DFT results

C9H14N4O4 in P21 was studied in r2SCAN+rVV10, where its formation energy equals -0.3 eV/atom.

YNi4Pt in F-43m was studied in r2SCAN, where its interband ε2 (3 eV) equals 9.8 and its interband ε2 (5 eV) equals 8.0.

Within HSE06, Sr2AlGaSn2H2 in P3m1 is found to have a calculated smallest direct gap of 1.319 eV.

Ba3STe2 in I4/mmm was studied in PBEsol, where its lowest optical phonon at the zone centre (negative if imaginary) equals 35.80 cm⁻¹.

Within r2SCAN, VNi3Pt in Cm is found to have a sizes of spin moments (with spin-orbit coupling, V) of 0.20 μB, a sizes of spin moments (with spin-orbit coupling, Ni) of 0.41 μB and a net spin moment (with spin-orbit coupling) of 1.00 μB per formula unit.

Within MACE-MPA-0 (machine-learned potential), MnAu2 in I4/mmm (using the TiAu2 cell parameters) is found to have a lowest optical phonon at the zone centre (negative if imaginary) of 96.59 cm⁻¹.

Within HSE06, Zr3C2 in P-3m1 (+0.75% biaxial strain in the (11-20) plane) is found to have a calculated band gap of 0.0 eV.

Ge3SiO8 in P3221 was studied in r2SCAN, where its rms displacement at 298 K (Ge, c) equals 0.075 Å, its rms displacement at 298 K (Ge, perpendicular to c) equals 0.085 Å, its rms displacement at 298 K (Si, c) equals 0.076 Å, its rms displacement at 298 K (Si, perpendicular to c) equals 0.084 Å, its rms displacement at 298 K (O, c) equals 0.102 Å and its rms displacement at 298 K (O, perpendicular to c) equals 0.112 Å.

The (101) facet of AuAgIn4 in P4/mmm (3.8 Å thick film) was studied in PBEsol (remark: doubtful), where its work function equals 4.0 eV.

Within band alignment in G0W0 (on r2SCAN's bands), the (310) facet of bismuth metasilicate in Cmc2_1 is found to have a surface ionisation energy by G0W0 of 7.87 eV and a surface electron affinity by G0W0 at the most stable face of 3.35 eV.

Within r2SCAN, Cr2VSe4 in C2/m is found to have a largest spin moment within a sphere of 2.80 μB.

A neutral vacant iron site (VFe) in Sr6YFe(BO3)6 in R-3 (μ_Fe at the Fe-rich limit) was studied in r2SCAN+U, where its change of net moment equals -8 μB.

Sr3InP in C2/m was studied in r2SCAN+rVV10, where its field gradient Vzz (In) equals -6.90 ×10²¹ V/m², its field gradient's asymmetry (In) equals 0.01, its quadrupole coupling size (In) equals 129 MHz, its highest NQR line (In) equals 21.5 MHz, its field gradient Vzz (P) equals -0.74 ×10²¹ V/m² and its field gradient's asymmetry (P) equals 0.01.

ScBi2SbS6 in P1 (-2.4% uniaxial deformation along [001]) was studied in DD-RSH-CAM, where its calculated smallest direct gap equals 2.515 eV.

Mg2Ir2Ga in Immm was studied in r2SCAN, where its field gradient Vzz (Mg) equals -1.69 ×10²¹ V/m², its field gradient's asymmetry (Mg) equals 0.53, its quadrupole coupling size (Mg) equals 8.12 MHz, its highest NQR line (Mg) equals 2.32 MHz, its field gradient Vzz (Ga) equals 18.8 ×10²¹ V/m² and its field gradient's asymmetry (Ga) equals 0.56.

TaMo3 in P4/mmm was studied in r2SCAN, where its formation energy equals -0.1 eV/atom.